First-principles data

Calculations on cementite (iron carbide) with HSE06 yield a total magnetic moment of 8.51 μB per formula unit.

With PBEsol+SOC, we obtain for Mg2MnHgTe4 in #156 (remark: not the ground state) a magnetic moment of 5.00 μB/formula unit.

With r2SCAN+U, we obtain for CuNi2PtO5 in #8 (remark: the magnetic order is undecided) a net moment of 1.93 μB/formula unit.

With PBEsol, we obtain for YNi3 in R-3m a net moment of 0.09 μB/formula unit.

Calculations on SrZrNSF in Amm2 with r2SCAN yield a magnetic moment of 0.00 μB per formula unit.

Calculations on FeRuPd2 in P3m1 with v2-sregTM (remark: another spin order may be lower) yield a net magnetic moment per formula unit of 2.16 μB.

Calculations on RhCoHgGa in #216 with PBEsol yield a total magnetic moment of 0.21 μB per formula unit.

With r2SCAN, we obtain for BiFeSiO5 in #15 a magnetic moment of 0.00 μB/formula unit.